First-principles data

DFT (r2SCAN) predicts that a neutral Ag-on-P antisite (Ag_P) (3-fold site) in calcium silver zinc phosphide Ca3Ag2Zn2P4 [P-3m1] (33-atom cell, from the pure elements) has a defect formation energy of 3.40 eV.